DFT results

GaPSe4 in I-4, #82 / r²SCAN+rVV10 / hull distance 0.0 meV per atom / E_coh per atom 3.25 eV atom⁻¹ / ρ_calc 4.48 g cm⁻³
ScSn in Cmcm, #63 / r2SCAN / spectral position of the reflectivity minimum 540 nm / reflectivity at the bottom of the spectral dip 40 %
Cs2NaAlCl6 in Fm-3m, #225 / r²SCAN+rVV10 / energy separation between the two highest valence bands 0.00 eV
Gd3Pt2In3 in P-62m, #189 / r2SCAN / resistivity × MFP, worst axis 37.8 ×10⁻¹⁶ Ω m²
Pmmn Ag3Sn(001) on Fm-3m MgO(100) / r²SCAN+rVV10 / shortest interfacial contact distance 2.48 Å / interface dipole (ID) 1.30 eV
Y2Se2S in Immm, #71 / r²SCAN+rVV10 shifted to the HSE06 gap / computed onset–gap separation (E_onset − E_gap) 0.67 eV / threshold energy for direct absorption of 10 per micrometer 2.95 eV / α_dir(589 nm) 0.00 per μm / limiting efficiency of a 0.5-micrometre-thick solar cell based on the direct absorption spectrum 9.0 %
Mg2TiO3 in Immm, #71, double counting: following, bands: pbesol, kelvin: 600 / PBEsol+DMFT at 600 K / proportion of the DMFT states at the poorer bandgap edge belonging to one kind of magnetic ion 0.00 %
CuGe2P3 in Cc, #9 / HSE06 + SOC / undoped electrical conductivity over relaxation time along the third principal axis at 300 K 3.4e-06 ×10¹⁸ per Ω m s / undoped electrical conductivity over relaxation time along the third principal axis at 600 K 0.0052 ×10¹⁸ per Ω m s / undoped electrical conductivity over relaxation time along the third principal axis at 900 K 0.081 ×10¹⁸ per Ω m s
C18H14N4O2 in P-1, #2 / r²SCAN+rVV10 / G 7.4 GPa / modulus of elasticity in tension 18.7 GPa / Poisson coefficient 0.27 / ρ_calc 1.53 g cm⁻³ / K 13.1 GPa / universal elastic anisotropy (AU) 1.9
LiCa2AgCl6 in R3, #146, at 1.5 GPa / HSE06 / volumetric change -4.355 %
Gd2Tl in P63/mmc, #194 / r2SCAN / DOS(EF) (with SOC) 0.84 per eV per atom
C4Cl4S3 in P-1, #2, at 1.5 GPa / rVV10 / hole effective mass (harmonic mean over directions) 3.214 m0